First-principles data

When TlAg2SrCl8 (space group P2/m) is calculated with r²SCAN+rVV10, the effective mass of electrons is 3.90 m₀.